PET-OMAD-S (machine-learned potential) run on orthorhombic GaSc₂N₃ (Pmmn) finished: unit cell volume = 126.9 Å³, number of atoms in the cell = 12
r2SCAN meta-GGA run on rhombohedral Na₂Si₂O₅ (R32) finished: volume of the conventional unit cell (hexagonal axes, 27 atoms) = 383.7 Å³
PET-OMat-S+D3(BJ) (machine-learned potential) run on trigonal ScNaS₂ (P3̄m1) finished: volume of the unit cell = 78.73 Å³, number of formula units Z = 1
MACE-MPA-0 (machine-learned potential) run on rhombohedral GaLuO₃ (R32) finished: unit cell volume (hexagonal axes) = 354.5 Å³, number of atoms in the cell = 30
r2SCAN meta-GGA run on orthorhombic Rh₂MnCa₂ (Immm) finished: cell volume (Z = 2) = 206.0 Å³, volume per atom = 20.60 Å³
BEEF-vdW run on orthorhombic NiSi (Pnma) finished: unit-cell volume (Z = 4) = 98.40 Å³
r²SCAN+rVV10 run on monoclinic C₁₉H₁₆O (Cc) finished: volume of the unit cell = 1351 Å³, number of atoms in the cell = 144
DFT-LDA run on galena (PbS) finished: unit-cell volume = 198.9 Å³, number of atoms in the cell = 8, volume per atom = 24.86 Å³